Computed values

With r²SCAN+rVV10, we obtain for FrCl3 [#62] an average net Bader charge per Fr atom of 0.89 e and an average net Bader charge per Cl atom of -0.30 e. With r²SCAN+U, we obtain for Ruddlesden-Popper Mn2Sr3O7 an average net Bader charge per Sr atom of 1.60 e, an average net Bader charge per Mn atom of 2.01 e and an average net Bader charge per O atom of -1.26 e. With r²SCAN, we obtain for GaZn8Au6 [#148] an average net Bader charge per Au atom of -0.84 e, an average net Bader charge per Zn atom of 0.55 e and an average net Bader charge per Ga atom of 0.65 e. With r²SCAN, we obtain for KN3O4 [#14] an average net Bader charge per K atom of 0.90 e, an average net Bader charge per N atom of 0.40 e and an average net Bader charge per O atom of -0.53 e. Calculations on PbFr6F8 [#148] with r²SCAN yield an average net Bader charge per Fr atom of 0.90 e, an average net Bader charge per Pb atom of 1.53 e and an average net Bader charge per F atom of -0.87 e. With r²SCAN, we obtain for LaNiAsO [P4/nmm] an average net Bader charge per La atom of 2.00 e, an average net Bader charge per Ni atom of 0.03 e, an average net Bader charge per As atom of -0.67 e and an average net Bader charge per O atom of -1.35 e. Calculations on PtCs2H4 [#136] with r²SCAN yield an average net Bader charge per Cs atom of 0.81 e, an average net Bader charge per Pt atom of -0.23 e and an average net Bader charge per H atom of -0.35 e. Calculations on Pt2CaGe [#63] with r²SCAN yield an average net Bader charge per Ca atom of 1.40 e, an average net Bader charge per Pt atom of -0.89 e and an average net Bader charge per Ge atom of 0.38 e.